(010)-oriented Hg3S2Te surface (Cc), 13.0 Å film by HSEsol -> theoretical E_g (direct) 0.970 eV
HgMgTe4Zn2 (P3m1) by PBE0 -> theoretical E_g (direct) 1.959 eV, G_H 17.99 GPa, Hill-averaged Young's modulus 47.33 GPa, C11 67.17 GPa, C12 32.13 GPa, C13 26.03 GPa